Calculated properties

With r2SCAN+U, we obtain for tetragonal V4CaO9 in P4/n, no. 85 a highest phonon frequency ω_max of 1075 cm⁻¹, a frequency of the highest longitudinal optical (LO) mode at the Γ point of 1071 cm⁻¹, a ⟨ωph⟩ of 406 cm⁻¹, a Debye temperature from the mean phonon frequency of 779 K, a largest phonon DOS gap of 250 cm⁻¹ and an E_ZPE of 75.5 meV atom⁻¹.

Calculations on EuMg2Sb2 in P-3m1 with r2SCAN+rVV10 (remark: may be too low, without LO-TO splitting) yield a highest phonon frequency ω_max of 276 cm⁻¹.

Calculations on Ba3Ta2VO9 in P-3m1 with r2SCAN+U yield a highest phonon frequency ω_max of 796 cm⁻¹, a frequency of the highest longitudinal optical (LO) mode at the Γ point of 796 cm⁻¹, a ⟨ωph⟩ of 310 cm⁻¹, a Debye temperature from the mean phonon frequency of 595 K, a largest phonon DOS gap of 51 cm⁻¹ and an E_ZPE of 57.7 meV atom⁻¹.

Calculations on monoclinic Sn2ZnF6 in P2_1/c, no. 14 with r2SCAN yield a highest phonon frequency ω_max of 487 cm⁻¹, a frequency of the highest longitudinal optical (LO) mode at the Γ point of 487 cm⁻¹, a ⟨ωph⟩ of 220 cm⁻¹, a Debye temperature from the mean phonon frequency of 422 K, a largest phonon DOS gap of 23 cm⁻¹ and an E_ZPE of 40.9 meV atom⁻¹.

With r2SCAN, we obtain for orthorhombic NbTlB2O6 in Pna2_1, no. 33 a highest phonon frequency ω_max of 1510 cm⁻¹, a frequency of the highest longitudinal optical (LO) mode at the Γ point of 1510 cm⁻¹, a ⟨ωph⟩ of 503 cm⁻¹, a Debye temperature from the mean phonon frequency of 965 K, a largest phonon DOS gap of 121 cm⁻¹ and an E_ZPE of 93.5 meV atom⁻¹.

Calculations on alpha-potassium hydrogen fluoride in I4/mcm, no. 140 with r2SCAN yield a highest phonon frequency ω_max of 1701 cm⁻¹, a frequency of the highest longitudinal optical (LO) mode at the Γ point of 1701 cm⁻¹, a ⟨ωph⟩ of 476 cm⁻¹, a Debye temperature from the mean phonon frequency of 913 K, a largest phonon DOS gap of 553 cm⁻¹ and an E_ZPE of 88.5 meV atom⁻¹.

With r2SCAN+rVV10, we obtain for hexagonal BaBr2 in P-62m a highest phonon frequency ω_max of 164 cm⁻¹, a frequency of the highest longitudinal optical (LO) mode at the Γ point of 164 cm⁻¹, a ⟨ωph⟩ of 88 cm⁻¹, a Debye temperature from the mean phonon frequency of 169 K, a largest phonon DOS gap of 0 cm⁻¹ and an E_ZPE of 16.4 meV atom⁻¹.

Calculations on Sn3S4 in C2/m with r2SCAN+rVV10 yield a highest phonon frequency ω_max of 330 cm⁻¹, a frequency of the highest longitudinal optical (LO) mode at the Γ point of 330 cm⁻¹, a ⟨ωph⟩ of 163 cm⁻¹, a Debye temperature from the mean phonon frequency of 313 K, a largest phonon DOS gap of 0 cm⁻¹ and an E_ZPE of 30.4 meV atom⁻¹.

Calculations on orthorhombic magnesium tellurite molybdate (MgMoTeO6) in P2_12_12, no. 18 with r2SCAN+rVV10 yield a highest phonon frequency ω_max of 986 cm⁻¹, a frequency of the highest longitudinal optical (LO) mode at the Γ point of 986 cm⁻¹, a ⟨ωph⟩ of 378 cm⁻¹, a Debye temperature from the mean phonon frequency of 725 K, a largest phonon DOS gap of 130 cm⁻¹ and an E_ZPE of 70.3 meV atom⁻¹.

Calculations on MAB phase manganese aluminium boride with r2SCAN yield a highest phonon frequency ω_max of 870 cm⁻¹, a ⟨ωph⟩ of 395 cm⁻¹, a Debye temperature from the mean phonon frequency of 759 K, a largest phonon DOS gap of 97 cm⁻¹, an E_ZPE of 73.5 meV atom⁻¹ and a heat capacity per unit mass at constant volume and 298 K of 0.578 J/(g K).

Calculations on elpasolite FeNaRb2F6 with r2SCAN+U yield a highest phonon frequency ω_max of 531 cm⁻¹, a frequency of the highest longitudinal optical (LO) mode at the Γ point of 530 cm⁻¹, a ⟨ωph⟩ of 222 cm⁻¹, a Debye temperature from the mean phonon frequency of 425 K, a largest phonon DOS gap of 54 cm⁻¹ and an E_ZPE of 41.2 meV atom⁻¹.

With r2SCAN+U, we obtain for GaCrWO6 in P42nm a highest phonon frequency ω_max of 865 cm⁻¹, a ⟨ωph⟩ of 403 cm⁻¹, a Debye temperature from the mean phonon frequency of 773 K, a largest phonon DOS gap of 52 cm⁻¹, an E_ZPE of 74.9 meV atom⁻¹ and a heat capacity per unit mass at constant volume and 298 K of 0.405 J/(g K).

With r2SCAN+rVV10, we obtain for As4S4 in C2/c a highest phonon frequency ω_max of 381 cm⁻¹, a ⟨ωph⟩ of 205 cm⁻¹, a Debye temperature from the mean phonon frequency of 394 K, a largest phonon DOS gap of 85 cm⁻¹, an E_ZPE of 38.2 meV atom⁻¹ and a heat capacity per unit mass at constant volume and 298 K of 0.420 J/(g K).

With r2SCAN+rVV10, we obtain for orthorhombic AlLaBa2Te5 in Cmc2_1, no. 36 a highest phonon frequency ω_max of 345 cm⁻¹, a frequency of the highest longitudinal optical (LO) mode at the Γ point of 345 cm⁻¹, a ⟨ωph⟩ of 108 cm⁻¹, a Debye temperature from the mean phonon frequency of 207 K, a largest phonon DOS gap of 59 cm⁻¹ and an E_ZPE of 20.1 meV atom⁻¹.

Calculations on double perovskite IrPr2NaO6 with r2SCAN yield a highest phonon frequency ω_max of 682 cm⁻¹, a ⟨ωph⟩ of 317 cm⁻¹, a Debye temperature from the mean phonon frequency of 608 K, a largest phonon DOS gap of 46 cm⁻¹, an E_ZPE of 59.0 meV atom⁻¹ and a heat capacity per unit mass at constant volume and 298 K of 0.337 J/(g K).

Calculations on TbS in Fm-3m with r2SCAN yield a highest phonon frequency ω_max of 301 cm⁻¹, a ⟨ωph⟩ of 183 cm⁻¹, a Debye temperature from the mean phonon frequency of 352 K, a largest phonon DOS gap of 167 cm⁻¹, an E_ZPE of 34.1 meV atom⁻¹ and a heat capacity per unit mass at constant volume and 298 K of 0.241 J/(g K).

Calculations on rhombohedral Sn3MgCu2S8 in R-3m, no. 166 with r2SCAN yield a highest phonon frequency ω_max of 370 cm⁻¹, a ⟨ωph⟩ of 208 cm⁻¹, a Debye temperature from the mean phonon frequency of 399 K, a largest phonon DOS gap of 0 cm⁻¹, an E_ZPE of 38.7 meV atom⁻¹ and a heat capacity per unit mass at constant volume and 298 K of 0.415 J/(g K).

With r2SCAN, we obtain for hexagonal neodymium trihydroxide a highest phonon frequency ω_max of 3805 cm⁻¹, a frequency of the highest longitudinal optical (LO) mode at the Γ point of 3805 cm⁻¹, a ⟨ωph⟩ of 859 cm⁻¹, a Debye temperature from the mean phonon frequency of 1648 K, a largest phonon DOS gap of 3016 cm⁻¹ and an E_ZPE of 159.8 meV atom⁻¹.

With r2SCAN, we obtain for orthorhombic IrCuSiS4 in Imma, no. 74 a highest phonon frequency ω_max of 474 cm⁻¹, a frequency of the highest longitudinal optical (LO) mode at the Γ point of 474 cm⁻¹, a ⟨ωph⟩ of 273 cm⁻¹, a Debye temperature from the mean phonon frequency of 524 K, a largest phonon DOS gap of 0 cm⁻¹ and an E_ZPE of 50.8 meV atom⁻¹.

Calculations on monoclinic C6H6N2O8U in Pc, no. 7 with r2SCAN+rVV10 yield a highest phonon frequency ω_max of 3524 cm⁻¹, a frequency of the highest longitudinal optical (LO) mode at the Γ point of 3524 cm⁻¹, a ⟨ωph⟩ of 899 cm⁻¹, a Debye temperature from the mean phonon frequency of 1725 K, a largest phonon DOS gap of 1162 cm⁻¹ and an E_ZPE of 167.2 meV atom⁻¹.

Calculations on orthorhombic BaSbO4B in Pnma, no. 62 with r2SCAN yield a highest phonon frequency ω_max of 1367 cm⁻¹, a frequency of the highest longitudinal optical (LO) mode at the Γ point of 1367 cm⁻¹, a ⟨ωph⟩ of 418 cm⁻¹, a Debye temperature from the mean phonon frequency of 801 K, a largest phonon DOS gap of 317 cm⁻¹ and an E_ZPE of 77.7 meV atom⁻¹.

Calculations on weberite lead pyroantimonate in Ima2, no. 46 with r2SCAN yield a highest phonon frequency ω_max of 771 cm⁻¹, a frequency of the highest longitudinal optical (LO) mode at the Γ point of 758 cm⁻¹, a ⟨ωph⟩ of 317 cm⁻¹, a Debye temperature from the mean phonon frequency of 609 K, a largest phonon DOS gap of 29 cm⁻¹ and an E_ZPE of 59.0 meV atom⁻¹.

With r2SCAN, we obtain for 5H-AlCaSi a highest phonon frequency ω_max of 458 cm⁻¹, a ⟨ωph⟩ of 222 cm⁻¹, a Debye temperature from the mean phonon frequency of 425 K, a largest phonon DOS gap of 11 cm⁻¹, an E_ZPE of 41.2 meV atom⁻¹ and a heat capacity per unit mass at constant volume and 298 K of 0.703 J/(g K).

With r2SCAN, we obtain for orthorhombic Zr2S in Pnnm, no. 58 a highest phonon frequency ω_max of 337 cm⁻¹, a ⟨ωph⟩ of 202 cm⁻¹, a Debye temperature from the mean phonon frequency of 388 K, a largest phonon DOS gap of 29 cm⁻¹, an E_ZPE of 37.6 meV atom⁻¹ and a heat capacity per unit mass at constant volume and 298 K of 0.320 J/(g K).

With r2SCAN, we obtain for orthorhombic WMg2SrN4 in Pmn2_1, no. 31 a highest phonon frequency ω_max of 935 cm⁻¹, a frequency of the highest longitudinal optical (LO) mode at the Γ point of 935 cm⁻¹, a ⟨ωph⟩ of 382 cm⁻¹, a Debye temperature from the mean phonon frequency of 733 K, a largest phonon DOS gap of 142 cm⁻¹ and an E_ZPE of 71.0 meV atom⁻¹.

Calculations on cubic VAg3Se4 in P-43m, no. 215 with r2SCAN+rVV10 yield a highest phonon frequency ω_max of 318 cm⁻¹, a frequency of the highest longitudinal optical (LO) mode at the Γ point of 310 cm⁻¹, a ⟨ωph⟩ of 146 cm⁻¹, a Debye temperature from the mean phonon frequency of 279 K, a largest phonon DOS gap of 89 cm⁻¹ and an E_ZPE of 27.1 meV atom⁻¹.

With r2SCAN+U, we obtain for orthorhombic VRbOF3 in Pbam, no. 55 a highest phonon frequency ω_max of 1061 cm⁻¹, a frequency of the highest longitudinal optical (LO) mode at the Γ point of 1061 cm⁻¹, a ⟨ωph⟩ of 285 cm⁻¹, a Debye temperature from the mean phonon frequency of 547 K, a largest phonon DOS gap of 391 cm⁻¹ and an E_ZPE of 53.0 meV atom⁻¹.

Calculations on orthorhombic Ti3ZrN4 in Cmmm, no. 65 with r2SCAN yield a highest phonon frequency ω_max of 618 cm⁻¹, a ⟨ωph⟩ of 369 cm⁻¹, a Debye temperature from the mean phonon frequency of 708 K, a largest phonon DOS gap of 135 cm⁻¹, an E_ZPE of 68.7 meV atom⁻¹ and a heat capacity per unit mass at constant volume and 298 K of 0.520 J/(g K).

Calculations on alpha-molybdic oxide in Pnma, no. 62 with r2SCAN+rVV10 yield a highest phonon frequency ω_max of 1061 cm⁻¹, a frequency of the highest longitudinal optical (LO) mode at the Γ point of 1061 cm⁻¹, a ⟨ωph⟩ of 413 cm⁻¹, a Debye temperature from the mean phonon frequency of 793 K, a largest phonon DOS gap of 20 cm⁻¹ and an E_ZPE of 76.9 meV atom⁻¹. In the lab, it shows a Debye temperature of 340 K (calorimetric, specific heat).

With r2SCAN+rVV10, we obtain for orthorhombic strontium diiodide (SrI2) in Pnma, no. 62 a highest phonon frequency ω_max of 154 cm⁻¹, a frequency of the highest longitudinal optical (LO) mode at the Γ point of 154 cm⁻¹, a ⟨ωph⟩ of 80 cm⁻¹, a Debye temperature from the mean phonon frequency of 154 K, a largest phonon DOS gap of 0 cm⁻¹ and an E_ZPE of 14.9 meV atom⁻¹.

Calculations on rhombohedral MgAs2Se4 in R-3m, no. 166 with r2SCAN+rVV10 yield a highest phonon frequency ω_max of 310 cm⁻¹, a frequency of the highest longitudinal optical (LO) mode at the Γ point of 310 cm⁻¹, a ⟨ωph⟩ of 137 cm⁻¹, a Debye temperature from the mean phonon frequency of 263 K, a largest phonon DOS gap of 0 cm⁻¹ and an E_ZPE of 25.5 meV atom⁻¹.

Calculations on TiNi2Cu in Pmmn with r2SCAN yield a highest phonon frequency ω_max of 293 cm⁻¹, a ⟨ωph⟩ of 198 cm⁻¹, a Debye temperature from the mean phonon frequency of 381 K, a largest phonon DOS gap of 0 cm⁻¹, an E_ZPE of 36.9 meV atom⁻¹ and a heat capacity per unit mass at constant volume and 298 K of 0.402 J/(g K).